With r2SCAN meta-GGA, we obtain for LiHoS2 (R-3m) (remark: 4f levels left out) a ΔE_hull of 0.0 meV atom⁻¹ and a volumetric mass density of 4.87 g/cm3.

With r²SCAN+rVV10, we obtain for C15H18N2O3 (P21) a ΔE_hull of 131 meV atom⁻¹, an atomisation energy per atom of 4.88 eV per atom and a volumetric mass density of 1.35 g/cm3.

With r2SCAN meta-GGA, we obtain for Na3 O8 P2 Tl1 (C2/m) a ΔE_hull of 0.0 meV atom⁻¹, an atomisation energy per atom of 4.65 eV per atom, a volumetric mass density of 4.52 g/cm3 and a ΔEf with SOC of -2.159 eV per atom.

With r²SCAN+rVV10, we obtain for Rb3 S2 Te1 (P-62m) a ΔE_hull of 42 meV atom⁻¹, an atomisation energy per atom of 2.90 eV per atom, a volumetric mass density of 3.23 g/cm3 and a ΔEf with SOC of -1.043 eV per atom.